DFT results

When amorphous Si70Y24Al6 oxynitride with 50% N is calculated with r²SCAN+rVV10 (remark: a learned potential made the glass), the density ρ is 3.47 g cm⁻³.
When melt-quenched amorphous Ga–In–Se (13 at.% Ga, 8 at.% In and 79 at.% Se) is calculated with r²SCAN+rVV10 (remark: a learned potential made the glass), the density ρ is 4.654 g cm⁻³, the Young's modulus of elasticity is 20.026 GPa, the CN_avg is 2.713, the mean bond length ⟨d⟩ is 2.480 Å and the E_form is -0.250 eV per atom.
When Cr₃Fe₂Bi₃Pb₄O₁₆ (#156) is calculated with r²SCAN+U, the density ρ is 7.89 g cm⁻³ and the E_hull (compound itself excluded from the hull) is 121 meV/atom.
We ran r²SCAN+rVV10 on TiCdAl38Sb40 (P-42m) and found that its density ρ is 4.28 g cm⁻³, its E_hull (compound itself excluded from the hull) is 29 meV/atom, its atomization energy per atom is 3.47 eV per atom and its DOS(EF) is 0.08 per eV per atom.
We ran r²SCAN+rVV10 on CoS₂C₂N₂ (#12) and found that its density ρ is 2.77 g cm⁻³. Experiment gives CoS2C2N2 (C2/m) a density of 1.955 g/cm³.
We ran r²SCAN+rVV10 on Bi₃SrBa₆KTe₃ (#146) and found that its density ρ is 5.70 g cm⁻³, its E_hull (compound itself excluded from the hull) is 28 meV/atom and its atomization energy per atom is 3.75 eV per atom.
When Ti₂SrBaO₆ (#107) is calculated with DFT-r2SCAN, the density ρ is 5.55 g cm⁻³, the E_hull (compound itself excluded from the hull) is 10 meV/atom and the atomization energy per atom is 6.45 eV per atom.
We ran a learned potential on amorphous Ge33As7Se60 and found that its density ρ is 4.247 g cm⁻³, its number density of atoms is 33.39 atoms/nm³ and its ⟨CN⟩ is 2.744.
When melt-quenched amorphous Ga–Ge–Si–Se (15 at.% Ga, 27 at.% Ge, 7 at.% Si and 51 at.% Se) is calculated with a learned potential, the density ρ is 4.479 g cm⁻³, the number density of atoms is 37.303 atoms/nm³ and the ⟨CN⟩ is 3.161.
When LaCa₃AsSe₃ (#217) is calculated with r²SCAN+rVV10, the density ρ is 4.40 g cm⁻³, the E_hull (compound itself excluded from the hull) is 35 meV/atom and the atomization energy per atom is 4.93 eV per atom.
We ran DFT-r2SCAN on Zr2Co3 (Cmce) and found that its density ρ is 7.78 g cm⁻³.
When Cs3Ag3As2 (R-3m) is calculated with r²SCAN+rVV10, the density ρ is 5.63 g cm⁻³, the E_hull (compound itself excluded from the hull) is -42 meV/atom and the atomization energy per atom is 2.69 eV per atom.
When CsK(SH)(SeH) (P21) is calculated with r²SCAN+rVV10, the density ρ is 2.88 g cm⁻³ and the atomization energy per atom is 2.90 eV per atom.
When melt-quenched amorphous Si-B-O-N (cation ratio Si:B = 82:18, N/(N+O) = 0.31) is calculated with r²SCAN+rVV10 (remark: a learned potential made the glass), the density ρ is 2.416 g cm⁻³, the Young's modulus of elasticity is 104.895 GPa, the mean cation coordination number is 3.806, the mean bond length ⟨d⟩ is 1.631 Å and the E_form is -2.204 eV per atom.
When V₄TlO₈ (#8) is calculated with r²SCAN+U, the density ρ is 6.01 g cm⁻³ and the E_hull (compound itself excluded from the hull) is 2 meV/atom.
When Bi₃YO₆ (#121) is calculated with DFT-r2SCAN, the density ρ is 7.95 g cm⁻³, the E_hull (compound itself excluded from the hull) is 15 meV/atom and the atomization energy per atom is 4.73 eV per atom.
When LaHS (#194) is calculated with DFT-r2SCAN, the density ρ is 5.24 g cm⁻³, the E_hull (compound itself excluded from the hull) is -99 meV/atom and the atomization energy per atom is 4.92 eV per atom.
We ran r²SCAN+U on Fe3B7O13I (F-43c) and found that its density ρ is 4.21 g cm⁻³.
When melt-quenched amorphous Ge–As–Se (36 at.% Ge, 26 at.% As and 38 at.% Se) is calculated with r²SCAN+rVV10 (remark: a learned potential made the glass), the density ρ is 4.697 g cm⁻³, the Young's modulus of elasticity is 32.245 GPa, the CN_avg is 2.990, the mean bond length ⟨d⟩ is 2.450 Å and the E_form is -0.062 eV per atom.
We ran DFT-HSE06 on AlScTe₃ (#25) (2 + 2 superlattice) and found that its density ρ is 3.865 g cm⁻³, its mean nearest-neighbour distance is 2.672 Å, its lattice constant a is 7.879 Å, its b is 7.902 Å, its unit cell dimension c is 12.55 Å and its average distance from Al to its 4 nearest neighbors is 2.652 Å.
When FeMn₃Si₆ (#27) (no spin) is calculated with DFT-r2SCAN, the density ρ is 5.37 g cm⁻³, the atomization energy per atom is 4.29 eV per atom and the DOS(EF) is 0.832 per eV per atom.
When Sn₂MgAs₂ (#141) is calculated with r²SCAN+rVV10, the density ρ is 4.71 g cm⁻³, the E_hull (compound itself excluded from the hull) is 61 meV/atom, the atomization energy per atom is 3.23 eV per atom and the DOS(EF) is 0.16 per eV per atom.
We ran r²SCAN+rVV10 on Sc₂Mn₂SiO₁₂ (#2) and found that its density ρ is 2.57 g cm⁻³, its E_hull (compound itself excluded from the hull) is 280 meV/atom and its atomization energy per atom is 5.38 eV per atom.
We ran r²SCAN+rVV10 on TiAg₅S₄ (#2) and found that its density ρ is 6.34 g cm⁻³, its E_hull (compound itself excluded from the hull) is 62 meV/atom, its atomization energy per atom is 3.76 eV per atom and its DOS(EF) is 0.25 per eV per atom.